Simulation summary

[SevenNet-0 (machine-learned potential)] rhombohedral CsRb2AsF6 (space group R3): wavenumber of the lowest-lying optical phonon at the Brillouin zone centre (negative if imaginary) = 50.14 cm⁻¹
[r2SCAN shifted to the HSE06 gap] tetragonal BaCdAsF (space group P4/nmm): real part of the refractive index at 589 nm with the electric field perpendicular to c = 3.33, refractive index n in the crystallographic c direction at λ = 589 nm = 2.89
[DFT (r2SCAN)] monoclinic ordered InSb0.75P0.25 (space group Cm): mean distance between the antimony site and the 4 closest atoms = 2.816 Å
[DFT (PBEsol)] monoclinic Ti2Mo3Si4 (space group P2_1/c), arsenic-on-silicon substitution (AsSi) (next to 4 Mo, 1 Si and 4 Ti), 1 out of 16: mean density of states in a window of roughly ±0.4 eV centred on EF = 0.722 states/eV per atom
[an estimate of Ce³⁺'s light (r2SCAN+U ΔSCF and a learned potential's force constants)] SrLu2O4 (space group Pnma), site: Sr: Ce(III) luminescence Stokes shift (est.) = 0.26 eV, estimated PL linewidth of each Ce(III) doublet component at T = 300 K = 203 meV
[DFT (r2SCAN)] trigonal CaMn2As2(11-21) slab (space group P-3m1), Mn-terminated, with As beneath: outward displacement of the outermost Mn atoms relative to the slab centre = -1.09 Å
[r2SCAN+U] CeMnTeO6 (space group P-31c): bulk modulus B0 = 152 GPa
[HSE06+D3(BJ)] rhombohedral dipotassium oxide (space group R-3m), at the lattice parameters of Tl2O: calculated VBM–CBM gap = 0.7 eV
[DFT (r2SCAN)] orthorhombic La2HfO4 (space group Cmce): net magnetization = 0.0 Bohr magnetons per atom
[DFT (r2SCAN)] tetragonal V3Rh2Pt (space group P4/mmm): shear elastic modulus = 108 GPa, Young's modulus of elasticity = 281 GPa, Poisson's ratio ν = 0.30, density = 11.2 g/cm³, bulk modulus = 232 GPa, elastic anisotropy (universal index) = 1.0
[r2SCAN+rVV10 with HSE06 band edges] Cu2HgSnTe4 (space group I-42m), Te vacancy, in the growth that favours it most (remark: further charges may be stable): energy of defect formation with the Fermi level at the gap centre = 1.33 eV
[hybrid DFT (HSE06)] monoclinic Cu4FeGe2S7 (space group C2), Cu 2p3/2 core level: core-level binding energy referenced to the VBM = 929.53 eV